Simulation summary

formula	space group	system	functional	remark	result
Y4PtTeSe2	P2/m	-	r2SCAN+rVV10	-	average interband ε₂ between 800 and 2500 nm 18
Mn2Ga3	P-3m1	-	v2-sregTM	-	computed E_gap 0.00 eV
SrCaF4	R-3m	sulfur incorporated on the fluorine sublattice (S_F), on the 6c site with fractional coordinates (0, 0, 0.13)	HSE06 hybrid DFT	further charges may be stable	(2+/3+) charge transition level above the VBM 2.27 eV; (2+/3+) charge transition level below the CBM 6.77 eV; (+/2+) charge transition level above the VBM 2.68 eV; (+/2+) charge transition level below the CBM 6.36 eV; (0/+) charge transition level above the VBM 4.00 eV; donor ionization energy (0/+) 5.04 eV
FeAl2Cl8	C2/m	-	r2SCAN+U+rVV10	-	maximum spin moment within an atomic sphere 3.63 μ_B
Sr4CaAu2O8	I4/mmm	-	r2SCAN meta-GGA	-	average Bader volume per Sr atom 15.8 Å^3; average Bader volume per Ca atom 12.4 Å^3; average Bader volume per Au atom 16.7 Å^3; average Bader volume per O atom 13.8 Å^3
LiMgPtSn	F-43m	-	r2SCAN meta-GGA	-	heat of formation -0.71 eV/atom
C22H12S	P21	-	r2SCAN+rVV10	-	E above hull 143 meV per atom; cohesive energy 5.70 eV/atom; ρ_calc 1.56 g/cm3
Zr2NiPt	Amm2	-	r2SCAN meta-GGA	-	unscreened free-carrier plasma energy ħω_p 3.78 eV; minimum principal-axis bare plasma energy ħω_p,min 3.36 eV; energy of the lowest plasmon mode 14.37 eV; solar-weighted absorptance of an optically thick sample 42 %; VLT (10 nm film) 24 %; width of the photon-energy range with hyperbolic dispersion 0.00 eV
Cu3In2(PO4)4	P21/c	-	r2SCAN meta-GGA	-	square root of the a-axis mean-square displacement of P at 298 K 0.070 Å; rms vibrational amplitude of P in the b direction at 298 K 0.066 Å; u_rms,∥c(P, 298 K) 0.070 Å; square root of the a-axis mean-square displacement of O at 298 K 0.089 Å; rms vibrational amplitude of O in the b direction at 298 K 0.090 Å; u_rms,∥c(O, 298 K) 0.089 Å
Mg4CdS5	I-4m2	S vacancy, site 4f at 0 0.5 0.05	r2SCAN with HSE06 band edges	-	luminescence band width at room temperature for capture of a hole by the defect with charge +1 0.60 eV
MgCr2V2S8	Imm2	at 300 K	r2SCAN meta-GGA	-	median phonon MFP for thermal transport 21 nm; median group speed of heat-conducting phonon modes 3.3 km/s; median lifetime of the phonons responsible for heat conduction 6.5 ps
SrMg2Zn4	I4/mmm	-	r2SCAN meta-GGA	-	unscreened free-carrier plasma energy ħω_p 4.88 eV; minimum principal-axis bare plasma energy ħω_p,min 4.80 eV; energy of the lowest plasmon mode 11.59 eV; negative of the ratio of the real to the imaginary part of the permittivity at 633 nm 0.63; solar-weighted absorptance of an optically thick sample 28 %; VLT (10 nm film) 14 %
C14H16N2O8Zn (120) surface	P-1	terminated by HO over H, from the bulk band edges	HSE06 hybrid DFT	-	surface ionization potential (IP) 6.61 eV
Ba3InGaGe2	Imm2	-	r2SCAN meta-GGA	-	G 22.3 GPa; elastic modulus (E) 55.2 GPa; Poisson's ratio (μ) 0.24; ρ_calc 5.34 g/cm3; bulk modulus 35.2 GPa; universal elastic anisotropy (AU) 0.42
Sr2GaCmO5	Fmmm	-	r2SCAN meta-GGA	-	principal component of the electric field gradient at the gallium site -4.73 ×10²¹ V/m²; asymmetry parameter of the electric field gradient at Ga 0.33; abs(CQ) for Ga 19.6 MHz; highest Ga NQR frequency 9.96 MHz
PrLuSe3	Cmcm	-	optB86b-vdW	-	heat of formation -1.91 eV/atom